First-principles data

compound	space group	system	theory	remark	result
GaSb-I	-	Sb-site Si next to interstitial H	hybrid DFT (HSE06)	-	binding energy Eb (p-type limit, EF = Ev, energy released on pairing) 0.86 eV; binding energy Eb (EF = Ev + Eg/2, energy released on pairing) 0.86 eV; binding energy Eb (neutral defects, energy released on pairing) 1.61 eV
alpha-SnO	P4/nmm	K on Sn's site next to Y on Sn's site	hybrid DFT (HSE06)	-	binding energy Eb (p-type limit, EF = Ev, energy released on pairing) 0.26 eV; binding energy Eb (EF = Ev + Eg/2, energy released on pairing) 0.26 eV; binding energy Eb (n-type limit, EF = Ec, energy released on pairing) 0.26 eV; binding energy Eb (neutral defects, energy released on pairing) 0.88 eV
HfZrO4	Pc	La on Zr's site next to Si on Hf's site, an ordered alloy	PBE0	the host may rearrange around La_Zr–Si_Hf(+2); the host may rearrange around La_Zr(+1)	binding energy Eb (La_Zr (q = +1) + Si_Hf (q = +1) -> (La_Zr–Si_Hf) (q = +2), energy released on pairing) 0.80 eV
wurtzite AlN	P63mc, hexagonal	Al-site Zr next to Al-site Zr	PBE0	-	binding energy Eb (Zr_Al (q = +1) + Zr_Al (q = +1) -> (Zr_Al–Zr_Al) (q = +2), energy released on pairing) -0.55 eV; binding energy Eb (Zr_Al (q = 0) + Zr_Al (q = +1) -> (Zr_Al–Zr_Al) (q = +1), energy released on pairing) 0.58 eV; binding energy Eb (Zr_Al (q = 0) + Zr_Al (q = 0) -> (Zr_Al–Zr_Al) (q = 0), energy released on pairing) 1.11 eV; binding energy Eb (Zr_Al (q = -1) + Zr_Al (q = 0) -> (Zr_Al–Zr_Al) (q = -1), energy released on pairing) 1.58 eV; binding energy Eb (Zr_Al (q = -1) + Zr_Al (q = -1) -> (Zr_Al–Zr_Al) (q = -2), energy released on pairing) 1.34 eV
rutile SnO2	P42/mnm, tetragonal	O-site F next to Sn-site In	DFT (r2SCAN)	-	binding energy Eb (F_O (q = +1) + In_Sn (q = -1) -> (F_O–In_Sn) (q = 0), energy released on pairing) 0.73 eV
cubic Sc2O3	Ia-3, cubic	Sc-site Al next to a missing O atom	hybrid DFT (HSE06)	-	binding energy Eb (Fermi level at the host's own trapped hole's level, energy released on pairing) 0.31 eV; binding energy Eb (EF = Ev + Eg/2, energy released on pairing) 0.61 eV; binding energy Eb (n-type limit, EF = Ec, energy released on pairing) -0.06 eV; binding energy Eb (neutral defects, energy released on pairing) 0.07 eV
zinc-blende CdTe	F-43m, cubic	Te-site As next to a missing Te atom	DFT (r2SCAN)	-	binding energy Eb (As_Te (q = -1) + V_Te (q = +2) -> (As_Te–V_Te) (q = +1), energy released on pairing) 0.60 eV
low quartz (SiO2)	-	Si-site Ga next to Si-site Hf	PBE0	Ga_Si–Hf_Si(0) has rearranged away from the named sites	binding energy Eb (Ga_Si (q = 0) + Hf_Si (q = 0) -> (Ga_Si–Hf_Si) (q = 0), energy released on pairing) 0.36 eV
rock-salt MgO	-	O-site N next to a missing O atom	hybrid DFT (HSE06)	N_O–v_O(+5) may not be converged; N_O(+4) may not be converged	binding energy Eb (p-type limit, EF = Ev, energy released on pairing) -1.23 eV
c-Si	-	substitutional Ga impurity next to a substitutional Sn impurity	hybrid DFT (HSE06)	-	binding energy Eb (EF = Ev + Eg/2, energy released on pairing) -0.03 eV; binding energy Eb (n-type limit, EF = Ec, energy released on pairing) -0.03 eV; binding energy Eb (neutral defects, energy released on pairing) 0.17 eV
β-Si3N4	-	Si-site C next to interstitial H	PBE0	-	binding energy Eb (C_Si (q = 0) + H_i (q = +1) -> (C_Si–H_i) (q = +1), energy released on pairing) 1.00 eV; binding energy Eb (C_Si (q = 0) + H_i (q = -1) -> (C_Si–H_i) (q = -1), energy released on pairing) 1.90 eV; binding energy Eb (C_Si (q = -2) + H_i (q = -1) -> (C_Si–H_i) (q = -3), energy released on pairing) 1.33 eV
tetragonal HfSiO4	I41/amd, tetragonal	Si-site Al next to Si-site P	hybrid DFT (HSE06)	-	binding energy Eb (Al_Si (q = 0) + P_Si (q = +1) -> (Al_Si–P_Si) (q = +1), energy released on pairing) 0.06 eV; binding energy Eb (Al_Si (q = -1) + P_Si (q = +1) -> (Al_Si–P_Si) (q = 0), energy released on pairing) 0.29 eV
beta-Ga2O3	-	O-site C next to Ga-site Fe	hybrid DFT (HSE06)	the host may rearrange around C_O–Fe_Ga(+6); C_O–Fe_Ga(+6) may not be converged; C_O(+5) may not be converged	binding energy Eb (Fermi level at the host's own trapped hole's level, energy released on pairing) 2.22 eV
zinc-blende InP	F-43m	Se on P's site next to Si on In's site	DFT (r2SCAN)	-	binding energy Eb (Se_P (q = +1) + Si_In (q = +1) -> (Se_P–Si_In) (q = +2), energy released on pairing) -0.58 eV
monoclinic ZrO2	P21/c	La on Zr's site next to Mg on Zr's site	hybrid DFT (HSE06)	the host may rearrange around La_Zr–Mg_Zr(+1); a lower state of La_Zr–Mg_Zr(+1) may be missing; the host may rearrange around La_Zr(+2); the host may rearrange around Mg_Zr(+2)	binding energy Eb (Fermi level at the host's own trapped hole's level, energy released on pairing) 0.76 eV
h-BN	P63/mmc	C on N's site next to interstitial H	DFT (r2SCAN)	-	binding energy Eb (C_N (q = -1) + H_i (q = +1) -> (C_N–H_i) (q = 0), energy released on pairing) 2.97 eV